## rhombohedral CaGa<sub>2</sub>I<sub>6</sub> (space group No. 146)
r²SCAN+rVV10 results
calculated band gap: 2.8 eV

## orthorhombic N<sub>3</sub>WY (space group No. 63), T = 600 K
r2SCAN meta-GGA results
frequency below which heat is carried (50%): 79 cm-1
frequency below which heat is carried (90%): 249 cm-1

## vacancy-ordered double perovskite rubidium hexachlorotitanate(IV)
r²SCAN+rVV10 results
distance to the next valence band: 0.00 eV

## SrZn2As2 (space group P-3m1)
HSE06 hybrid DFT results
volume: 23 Å³ per atom

## triclinic Hf<sub>2</sub>Se<sub>8</sub>TiZr (space group No. 1), Sb<sub>Se</sub> defect (site 4 of 8), substituted fraction x = 1/16
rVV10 results
remark: doubtful: it relaxed to a cell whose proportions differ from the given one's by over 8%
density of states within about 0.4 eV of the Fermi level: 0.329 states/eV per atom

## LiSc2NbN4 (space group Fmm2), P substituting for N (next to 1 Li, 1 Nb and 4 Sc), 1 in 16
DFT (PBEsol) results
substitution energy: 3.6 eV

## cubic BaH<sub>6</sub>NaRh (space group No. 216)
r2SCAN meta-GGA results
electrons per atom (filled shells, Ba 5p): 6.0
band centre from the valence band top (filled shells, Ba 5p): -10.77 eV
electrons per atom (filled shells, Rh 4d): 8.4
band centre from the valence band top (filled shells, Rh 4d): -0.91 eV
electrons per atom (filled shells, H 1s): 1.3
band centre from the valence band top (filled shells, H 1s): -1.67 eV

## rhombohedral Ag<sub>15</sub>Ba<sub>2</sub>Ga<sub>2</sub> (space group No. 166)
r2SCAN meta-GGA results
field gradient Vzz (Ba): 2.99 ×10²¹ V/m²
field gradient's asymmetry (Ba): 0.00
quadrupole coupling size (Ba): 17.1 MHz
highest NQR line (Ba): 8.54 MHz
field gradient Vzz (Ga): -11.0 ×10²¹ V/m²
field gradient's asymmetry (Ga): 0.00

## zinc blende gallium monophosphide, V<sub>P</sub>–V<sub>Ga</sub>
HSE06 hybrid DFT results
remark: the host may rearrange around v_Ga–v_P(-4)
transition level above valence band (-3/-4): 2.14 eV
transition level below conduction band (-3/-4): 0.10 eV

## (100) orthorhombic CuK<sub>5</sub>O<sub>4</sub> surface (space group No. 19)
r²SCAN+U results
surface ionization energy: 2.2 eV

## ZrTi2Ru (space group Immm)
r2SCAN meta-GGA results
resistivity times mean free path along worst axis: 13.2 ×10⁻¹⁶ Ω m²

## PbCl2-type ThS2 (space group Pnma)
r²SCAN+SOC results
undoped conductivity over relaxation time (900 K): 0.0013 ×10¹⁸ per Ω m s

## InGaP2 (space group Pmc21)
r2SCAN meta-GGA results
lowest optical phonon at the zone centre (negative if imaginary): 56.96 cm⁻¹
mean lattice thermal conductivity at 300 K: 51.85 W/(m K)
mean lattice thermal conductivity at 300 K with a single isotope of each element: 53.38 W/(m K)

## orthorhombic AuSr<sub>4</sub>Zn<sub>3</sub> (space group No. 25), under biaxial strain of -3% in the (001) plane
r²SCAN+D4+SOC results
density of states within about 0.2 eV of the Fermi level: 0.717 states/eV per atom

## Ca5Cu2Sn5 (space group Immm)
r2SCAN meta-GGA results
wavelength (dip in reflectance): 730 nm
reflectance (dip in reflectance): 40 %

## monoclinic Br<sub>4</sub>KORe (space group No. 12)
r²SCAN+rVV10 results
states at the Fermi level: 0.070 per eV per atom

## hexagonal Al<sub>5</sub>C<sub>3</sub>N (space group No. 186), O<sub>N</sub> defect, optimal growth conditions for forming the defect
r²SCAN with HSE06 band edges results
formation energy with Fermi level in mid gap: 0.36 eV

## orthorhombic Rb<sub>2</sub>Se<sub>3</sub>Ti (space group No. 63)
r²SCAN+rVV10 results
distance to the next valence band: 0.03 eV

## monoclinic C<sub>14</sub>H<sub>8</sub>N<sub>2</sub>O<sub>2</sub> (space group No. 14)
r²SCAN+rVV10 results
field gradient Vzz (O): 14.0 ×10²¹ V/m²
field gradient's asymmetry (O): 0.28
quadrupole coupling size (O): 8.66 MHz
highest NQR line (O): 2.56 MHz
field gradient Vzz (N): -7.93 ×10²¹ V/m²
field gradient's asymmetry (N): 0.01

## trigonal Cs<sub>3</sub>O<sub>8</sub>TlV<sub>2</sub> (space group No. 164)
r2SCAN meta-GGA results
volume: 19 Å³ per atom

## Hf3O3N2 (space group Cm)
r2SCAN meta-GGA results
remark: signs depend on the cell's orientation
ions' part of the Pockels coefficient (r23): 1.52 pm/V
ions' part of the Pockels coefficient (r53): -0.97 pm/V
ions' part of the Pockels coefficient (r11): 0.82 pm/V
ions' part of the Pockels coefficient (r31): -0.40 pm/V
ions' part of the Pockels coefficient (r42): 0.63 pm/V
ions' part of the Pockels coefficient (r62): 0.59 pm/V

## rhombohedral Ca<sub>3</sub>PbS<sub>4</sub> (space group No. 166)
r²SCAN+rVV10 results
density: 3.99 g/cm³
energy above competing phases: 13 meV/atom
cohesive energy: 4.77 eV/atom

## rhombohedral AuBr<sub>2</sub>Cs (space group No. 166)
r²SCAN+rVV10 results
distance to the next valence band: 0.00 eV

## trigonal AlGaNP (space group No. 156), +4.5% strain applied along the [0001] axis
DFT (PBEsol) results
lowest optical phonon at the zone centre (negative if imaginary): 115.7 cm⁻¹